r2SCAN+U predicts that Li2MnCl4 (space group Imma) has an electron effective mass along b of 0.94 mₑ and a me*[100] of 6.4 mₑ.